Calculated properties

* SrTe2F10 (C2/c), La on Sr's site: HSE06 transition level above valence band (+1/-1) 4.63 eV, transition level below conduction band (+1/-1) 1.93 eV
* Cs3PaPu3Se8 (R-3m): r2SCAN+rVV10 distance to the next valence band of its spin 0.58 eV, distance to the valence top of the other spin 1.87 eV
* Tl3Ca2CeSe6 (C2/m): r2SCAN+rVV10 unscreened plasma energy of free electrons 1.71 eV, least unscreened plasma energy over polarisations 1.56 eV, lowest plasmon 9.01 eV, sunlight absorbed by an opaque piece 74 %, daylight through a 10 nm film 62 %, width of hyperbolic range 0.00 eV
* P63mc PbI2(0001) [4H polytype] on Pnma SnS(100): r2SCAN+rVV10 work of separation 0.250 J/m², shortest distance across 3.77 Å, interface dipole -0.0112 eV
* sodium ditellurite (C2/c), Te_Na center, 8f site at (0.17, 0.01, 0.71): HSE06 transition level above valence band (+3/+1) 1.58 eV, transition level below conduction band (+3/+1) 2.51 eV, transition level above valence band (+1/-1) 2.41 eV, transition level below conduction band (+1/-1) 1.68 eV
* Zr6ZnIn (P4/mmm): r²SCAN electrons per atom (filled shells, In 5p) 2.5, band centre from the Fermi level (filled shells, In 5p) -2.25 eV
* CuAgSn (F-43m): r²SCAN states at the Fermi level 0.34 per eV per atom
* TiNb12Al3 (Pmmm): r²SCAN bulk modulus 166 GPa
* PtAgAu2 (Cm): r²SCAN theoretical band gap 0.00 eV
* ordered SnSe0.75S0.25 (Pm): r2SCAN+rVV10 formation energy -0.49 eV/atom
* Ni3Cu (Pmmn): r²SCAN (remark: metallic, and in good metals electrons carry most of the heat) bulk over shear modulus 2.53, longitudinal sound speed 5.80 km/s, transverse sound speed 2.95 km/s, mean sound speed 3.31 km/s, Debye temperature 446 K, minimum lattice thermal conductivity 1.3 W/(m K)
* Sc5NiPt4 (P4/mmm): r²SCAN theoretical band gap with spin-orbit coupling 0.00 eV